| Compound | Symmetry | Method | Result |
|---|---|---|---|
| Hf8Si | I4/mmm, tetragonal | DFT (r2SCAN) | electric field gradient (EFG) V_zz at silicon nuclei -0.71 ×10²¹ V/m²; Si-site field-gradient asymmetry parameter 0.00 |
| MgMn2(BO3)2 | R3, rhombohedral | r2SCAN+U | energy above the convex hull 37 meV atom⁻¹; volumetric mass density 3.80 g/cm^3 |